Within PBEsol+D3, Ba2 F6 Mg1 (I4/mmm, no. 139) is found to have a unit cell volume of 260.6 Å³, a number of formula units Z of 2 and a volume per atom of 14.48 Å³.
Ag1 Sc2 Zn1 (P4/mmm, no. 123) was studied in AM05, where its volume of the unit cell equals 74.92 Å³ and its number of formula units Z equals 1.
Within DFT-r2SCAN, SmNiC2 (Amm2) is found to have a cell volume (8 atoms) of 102.0 Å³.
Ge1 Pd1 Sc2 (Fm-3m, no. 225) was studied in DFT-r2SCAN, where its volume of the conventional unit cell (16 atoms) equals 292.5 Å³.
Within DFT-PBEsol, Ga3 Mn1 Y2 (P63/mmc, no. 194) is found to have a cell volume V of 220.1 Å³ and a number of formula units Z of 2.
Ba1 O12 Sn2 Sr3 Zr2 (I4mm, no. 107) was studied in MACE-MPA-0 (machine-learned potential), where its unit cell volume equals 580.4 Å³ and its number of formula units Z equals 2.
Within PBE0, Ge3 S2 Sn3 Te4 (Cm, no. 8) is found to have a volume of the unit cell of 682.3 Å³ and a number of formula units Z of 2.
Within DFT-PBEsol, Ca1 Fe3 Ru1 Si4 Sr1 (P4/nmm, no. 129) is found to have a volume of the conventional unit cell (20 atoms) of 318.6 Å³.
Within PET-OMat-S (machine-learned potential), In3AlP4 (Pmm2) is found to have a volume of the unit cell of 198.8 Å³ and a number of formula units Z of 1.
Within MACE-MPA-0 (machine-learned potential), Ti2PtNiSi2 (P21/m) is found to have a unit cell volume of 170.0 Å³ and a number of atoms in the cell of 12.
Within r2SCAN+rVV10, Ba2BeGe3 (P6/mmm) is found to have a conventional cell volume (Z = 2) of 305.0 Å³.
Al1 Li1 Se2 (R-3m, no. 166) was studied in PET-OMat-S (machine-learned potential), where its volume of the conventional unit cell (hexagonal axes, 12 atoms) equals 228.7 Å³.
Within DFT-r2SCAN, Sn3 Sr2 Zn5 (Ibam, no. 72) is found to have a volume of the unit cell of 919.6 Å³ and a number of atoms in the cell of 40.
La1 Sc5 Zn4 (P4/mmm, no. 123) was studied in DFT-r2SCAN, where its volume of the unit cell equals 209.0 Å³ and its number of atoms in the cell equals 10.
Within DFT-r2SCAN, Ag1 O6 Si2 Tl1 (C2/c, no. 15) is found to have a cell volume of 500.8 Å³ and a number of atoms in the cell of 40.
Cd2 S1 Se1 (P4/mmm, no. 123) was studied in PET-MAD-S 1.6 (machine-learned potential), where its unit cell volume equals 86.29 Å³, its number of formula units Z equals 1 and its volume per atom equals 21.57 Å³.